compound  symmetry  case  observed  method  result
tetragonal Al4As3InN2  I-4m2, no. 119  -  -  HSE06  lowest ω_opt(Γ) (< 0 if imaginary) 49.90 cm⁻¹
β-beryllium monoxide  -  -  BeO (P63mc): bulk modulus = 240 GPa  r2SCAN  band gap pressure coefficient 44.1 meV/GPa; calculated slope of E_g versus the natural logarithm of volume -9.33 eV; calculated slope of the minimum direct gap vs. ln(V/V_0) -9.45 eV; inverse volume compressibility 211 GPa
rhombohedral Br8Ge3Mn  R-3m, no. 166  -  -  r2SCAN+U+rVV10  electron density-of-states effective mass 0.66 m_0; 300 K effective density of conduction-band states N_C 1.3e+19 per cm³; separation between the lowest conduction band and the next one of the same spin 0.25 eV; hole effective mass 2.6 m_0; effective hole mass for density of states calculations 8.0 m_0; effective valence band density of states (300 K) 5.6e+20 per cm³
tetragonal Cd4SSeTe2  I-42m, no. 121  substitutional fluorine impurity at the selenium site  -  r2SCAN+rVV10 with HSE06 band edges  (+1/-1) transition level above the valence band 1.24 eV; (+1/-1) transition level below the conduction band 0.14 eV